When Mn₂GeO₅ (space group No. 15) is calculated with r2SCAN+U (remark: not an altermagnet), the spin polarisation of a current along its best direction is 0.00 %, the largest altermagnetic splitting is 0.00 eV and the mean altermagnetic splitting is 0.000 eV. We ran r2SCAN+U on K₂Cu(CO₃)₂ (space group No. 43) (remark: not an altermagnet) and found that its spin polarisation of a current along its best direction is 0.00 %, its largest altermagnetic splitting is 0.00 eV and its mean altermagnetic splitting is 0.000 eV.